First-principles data

r²SCAN gives Y5ScIr3Pd3 (Imm2) a unit cell volume (24 atoms) of 479.7 Å³.
B3LYP gives Bi2GeS2Te2 (Pmm2) a unit cell volume of 476.5 Å³ and a number of formula units Z of 2.